Computed values

- orthorhombic Ta$_2$Nb in Fmmm: a calculation of the electrons' pair interaction (RPA screening on LDA's bands, with Morel-Anderson retardation) effective Coulomb repulsion μ* at a phonon energy scale of 25 meV 0.13